- NbRhTe5 (Cmcm): r2SCAN+rVV10 ΔE_hull 41 meV atom⁻¹, crystal binding energy relative to isolated atoms 4.01 eV atom⁻¹, Fermi-level density of states 0.39 per eV per atom, Sommerfeld constant without mass enhancement 6.44 mJ/(mol K²), crystal density 7.29 g/cm3, E_form (SOC) -0.420 eV atom⁻¹
- MgRh₂Bi (I4/mmm, #139): DFT (r2SCAN) ΔE_hull 79 meV atom⁻¹, crystal binding energy relative to isolated atoms 4.03 eV atom⁻¹, Fermi-level density of states 0.26 per eV per atom, Sommerfeld constant without mass enhancement 2.48 mJ/(mol K²), crystal density 10.85 g/cm3, E_form (SOC) -0.253 eV atom⁻¹
- Ca2Pd2Zn (C2/c): DFT (r2SCAN) ΔE_hull 9 meV atom⁻¹, crystal binding energy relative to isolated atoms 3.46 eV atom⁻¹, Fermi-level density of states 0.42 per eV per atom, Sommerfeld constant without mass enhancement 5.00 mJ/(mol K²), crystal density 5.59 g/cm3
- Sc₂Ir₂O₇ (Fd3̄m, #227): DFT (r2SCAN) ΔE_hull 87 meV atom⁻¹, crystal binding energy relative to isolated atoms 6.02 eV atom⁻¹, Fermi-level density of states 0.23 per eV per atom, Sommerfeld constant without mass enhancement 6.1 mJ/(mol K²), crystal density 8.14 g/cm3, E_form (SOC) -2.202 eV atom⁻¹